Task: estimate the r²SCAN+D3 result for Hg₂ITe [#63].
Answer: crystallographic density Dx 7.61 g/cm^3 and energy relative to competing phases 51 meV/atom